First-principles data

Compound & Space group & Functional & Result \\
\hline
SrRuO3 & Imma & vdW-DF-C09 & unit cell volume 240.9 Å³; number of atoms in the cell 20; volume per atom 12.04 Å³ \\
Sc2TaNbSe6 & R3 & GGA-PBE & volume of the conventional unit cell (hexagonal axes, 30 atoms) 677.6 Å³ \\
MgGeN$_{2}$ (magnesium germanium nitride) & R3m & PW91 & cell volume V (hexagonal axes, 12 atoms) 151.3 Å³ \\
Fe$_{2}$O(CO$_{3}$)$_{2}$ & P$\bar{1}$ & GGA-PBE & unit cell volume (Z = 1) 173.9 Å³ \\
LaRuZn$_{4}$ & Cmmm & r²SCAN & unit-cell volume 241.2 Å³; number of formula units Z 2; volume per atom 20.10 Å³ \\
Ta$_{2}$P & I4/mcm & r²SCAN & cell volume (12 atoms) 185.9 Å³; volume per atom 15.49 Å³ \\
LaYMn$_{2}$Fe$_{2}$P$_{4}$ & C222 & r²SCAN & volume of the conventional unit cell 298.6 Å³; number of formula units Z 2 \\
Ba$_{2}$RuTaO$_{6}$ & P4/mmm & GGA-PBE & unit cell volume 136.4 Å³; number of atoms in the cell 10; volume per atom 13.64 Å³ \\